crystal, functional, result
tetragonal InGaP2 (001) [zincblende (100)]/tetragonal Sr4As2O (001) interface, r²SCAN+rVV10, minimum interfacial distance 2.60 Å
orthorhombic Cu2SnTe3 (010)/orthorhombic YAlO3 (001) interface, r²SCAN+rVV10, minimum interfacial distance 2.00 Å; interfacial dipole energy 0.24 eV
face-centered cubic Ag (110)/β-BaB2O4 (11-20) interface, r²SCAN+rVV10, minimum interfacial distance 2.14 Å; interfacial dipole energy 1.62 eV
cubic SiC2N4 (100)/trirutile ZnSb2O6 (100) interface, r²SCAN+rVV10, minimum interfacial distance 1.65 Å